With HSE06, we obtain for Cd3TeS2 in Fdd2 a calculated E_gap of 1.67 eV.
With r2SCAN+rVV10 shifted to the HSE06 gap, we obtain for trigonal HgTe in P3₂21, trigonal a calculated absorption edge offset above E_g of 0.25 eV, an absorption threshold for vertical transitions at α = 10 μm⁻¹ of 2.12 eV, an α_dir(589 nm) of 8.4 per μm and an ideal solar cell efficiency for a 0.5 μm thick absorber with direct absorption only of 23.2 %.
With r²SCAN, we obtain for the (101) surface of HfSe2I2 in C2/m a surface energy of 0.10 J m⁻².
Calculations on substitutional Ga on the Sn site (Ga_Sn) in monoclinic ZrTi₂SnS₈ in P2/m, monoclinic (1/4 substitution) with r2SCAN+D3(BJ) yield a ΔE_sub of 0.32 eV.